Zr2Mo3Re [R-3m] by GGA-PBE -> net moment 0.00 μB/formula unit
C2NCl3 [P21/m] by r²SCAN+D4 -> net moment 0.00 μB/formula unit
CuIn2PSe2 [I-4m2, tetragonal] by HSE06 hybrid DFT -> net moment 0.00 μB/formula unit
Co4GdGe2Sn4 [Fmm2, orthorhombic] by PBE+U -> net moment 0.00 μB/formula unit